| formula | symmetry | functional | Z factor at the valence band edge | Z(CBM) |
|---|---|---|---|---|
| Cu2Ga2TeS3 | C2 | GW (G₀W₀@r2SCAN) | 0.72 | 0.78 |
| tetragonal BaCu2O2 | I4_1/amd, tetragonal | GW (G₀W₀@r2SCAN) | 0.69 | 0.81 |